First-principles data

Crystal  Symmetry  Method  Result
orthorhombic ScNiGa4  Cmcm  DFT-r2SCAN  energy above hull 25 meV/atom; cohesive energy 3.83 eV/atom; states at Fermi level 0.29 per eV per atom; unenhanced Sommerfeld coefficient 4.08 mJ/(mol K²); density 6.71 g/cm³
monoclinic Ta2Ni3Pt2  C2/m  DFT-r2SCAN  energy above hull 23 meV/atom; cohesive energy 6.43 eV/atom; states at Fermi level 0.45 per eV per atom; unenhanced Sommerfeld coefficient 7.35 mJ/(mol K²); density 15.95 g/cm³; formation energy with spin-orbit coupling -0.538 eV/atom